Computed values

- CrCu6O8Cl (space group Fm-3m): DFT-r2SCAN (remark: the magnetic order is undecided) magnetic moment per formula unit 2.97 μB
- EuMg5 (space group C2/m): DFT-PBEsol (remark: another spin order may be lower) total spin moment per formula unit 7.32 μB
- V3SbF12 (space group Im-3m): PBE+U (remark: another spin order may be lower) net moment 6.00 μB per formula unit
- C14 YOs2 (space group P63/mmc): rev-vdW-DF2 magnetic moment per formula unit 0.00 μB
- Pb2Pt (space group I4/mcm): r2SCAN+rVV10 net magnetic moment 0.00 μB per formula unit
- NiCo4Fe3 (space group Amm2): DFT-PBEsol (remark: another spin order may be lower) total spin moment 14.25 μB/formula unit
- Ag2SrGeTe4 (space group I222): DFT-r2SCAN magnetic moment 0.00 μB per formula unit
- LaYS3 (space group Pnma): r2SCAN+rVV10 magnetic moment per formula unit 0.00 μB